Computed values

Cr2 Mn1 O4 (Fd3̄m) / PBE (remark: not the ground state) / total magnetic moment per formula unit: 11.00 μB
Cu2 Nb1 Ni5 (I4/mmm) / OFR2 / magnetic moment: 0.00 μB per formula unit
In2 P4 Sr3 (Pnnm) / r2SCAN+rVV10 / net magnetic moment: 0.00 μB/formula unit
GeAs2Se4 (P42/m) / r2SCAN+rVV10 / magnetic moment: 0.00 μB/formula unit
Co1 Cs2 Ni1 O4 (I4̄) / r2SCAN+U / net magnetic moment per f.u.: 1.00 Bohr magnetons
pyrite-type OsTe₂ / r2SCAN / total spin moment: 0.00 μB/formula unit
Mn1 O5 Pa1 (C2/c) / r2SCAN / magnetic moment: 2.00 μB/formula unit
Ga5 Ni1 Rh6 (Immm) / r2SCAN / magnetic moment per formula unit: 0.00 μB
Ca1 Cl6 Na1 U1 (P3̄1c) / r2SCAN+U / total spin moment per formula unit: 3.00 μB
rock-salt CaS (Fm3̄m) / r2SCAN / magnetic moment per formula unit: 0.00 μB
K2 O2 Pb1 (P1̄) / r2SCAN+rVV10 / net magnetic moment: 0.00 μB per formula unit
Bi8 Ni3 Y4 (P4̄2m) / r2SCAN+rVV10 / net magnetic moment: 0.00 μB per formula unit
Ag1 Co1 La2 (P2₁/m) / r2SCAN+rVV10 / magnetic moment: 0.00 μB per formula unit
Co4 Mn1 Te6 (R3̄) / HSE06 (remark: not the ground state) / magnetic moment per formula unit: 7.73 μB
Co1 F4 Li1 (P2₁/c) / r2SCAN+U / magnetic moment: 0.00 μB/formula unit
K3Rh8As4Te4 (I4/mmm) / r2SCAN+rVV10 / net moment per formula unit: 0.00 μB
Fe1 Mn1 Ni5 Pt1 (Pmm2) / r2SCAN (remark: another spin order may be lower) / net moment per formula unit: 10.68 μB
Cl1 O1 Sb1 (Pnma) / r2SCAN+D4 / net magnetic moment: 0.00 μB per formula unit
Hf1 Lu2 S5 (Cmcm) / r2SCAN / net magnetic moment: 0.00 μB/formula unit
Bi2 Sn1 Te4 (R3̄m) / r2SCAN+rVV10 / total magnetic moment per formula unit: 0.00 μB
As3 Cr4 Na4 P1 (Pmm2) / PBEsol (remark: another spin order may be lower) / total magnetic moment: 8.96 μB per formula unit
D03 Fe₃Si / RPBE / total spin moment per formula unit: 5.22 μB
O3 P4 S6 (P2₁/m) / r2SCAN+rVV10 / total spin moment: 0.00 μB per formula unit
Mn3 N1 (I4/mmm) / r2SCAN / net magnetic moment per f.u.: 0.00 Bohr magnetons
O5 P1 W1 (Pna2₁) / r2SCAN+U / net moment: 1.00 μB/formula unit
K2 O6 Sb1 Ta1 (R3̄m) / r2SCAN / total magnetic moment: 0.00 μB per formula unit
I1 Ir1 Se1 (P3m1) / optB86b-vdW / net moment: 0.00 μB/formula unit
ferroelectric LiNbO₃ (R3c) / HSE06 / net magnetisation: 0.00 μB per formula unit
Cu2 Na1 O2 (Pnma) / r2SCAN+rVV10 / net moment: 0.00 μB/formula unit
C36 MgNi2 (P63/mmc) / r2SCAN / net moment: 0.54 μB/formula unit
Ba1 O4 Zn1 (F222) / HSE06 / net moment per formula unit: 0.00 μB
Cu3 La2 Si5 (P4mm) / PBEsol / magnetic moment: 0.00 μB/formula unit